Simulation summary

compound; space group; system; method; result
MgBeS4; P21; -; r2SCAN; "D_calc 2.61 g cm⁻³; cohesion energy 3.67 eV/atom"
Cu3S8; R-3; -; r2SCAN; "D_calc 3.89 g cm⁻³; energy relative to the most stable decomposition products 93 meV/atom; cohesion energy 3.28 eV/atom; DOS at the Fermi level 0.67 per eV per atom"
GeAsS; P-3m1; -; r2SCAN+D4; "D_calc 4.31 g cm⁻³; energy relative to the most stable decomposition products 86 meV/atom"
potassium ferrite (KFeO2); Ama2; -; r2SCAN+U; "D_calc 2.95 g cm⁻³; energy relative to the most stable decomposition products 29 meV/atom"
La2MgMoO6; P-1; -; r2SCAN+U; "D_calc 6.47 g cm⁻³; energy relative to the most stable decomposition products -8 meV/atom"
Zn2Mn3RuO8; P-1; -; r2SCAN; "D_calc 5.79 g cm⁻³; energy relative to the most stable decomposition products 54 meV/atom; cohesion energy 4.73 eV/atom"
ZnGeTe2; P3m1; -; r2SCAN; "D_calc 5.70 g cm⁻³; cohesion energy 2.72 eV/atom"
Pd2TiBO5; P4/nmm; no spin; r2SCAN; "D_calc 6.26 g cm⁻³; cohesion energy 5.41 eV/atom; DOS at the Fermi level 0.507 per eV per atom"